DFT results

WTa$_3$ [Cmmm] by DFT-PBEsol => unit cell volume (Z = 2) 136.6 Å³, volume per atom 17.08 Å³